Calculated properties

1. amorphous Sn60Zn40 oxide: r2SCAN+rVV10 (remark: a learned potential made the glass) volumetric mass density 6.38 g cm⁻³
2. MnRuSi₂ (space group P4/mmm, No. 123): r2SCAN elastic tensor component C11 441 GPa, elastic tensor component C12 175 GPa, elastic tensor component C13 153 GPa, elastic tensor component C33 491 GPa, elastic tensor component C44 87.5 GPa, elastic tensor component C66 81.6 GPa
3. Ta3Nb5Pb (space group Imm2): SevenNet-0 (machine-learned potential) polycrystalline transverse sound velocity 1.227 km s⁻¹, θD^el 156.5 K
4. TlBS2 (space group R-3m): r2SCAN nearest-neighbour B–S distance 1.90 Å, nearest-neighbour Tl–S distance 3.05 Å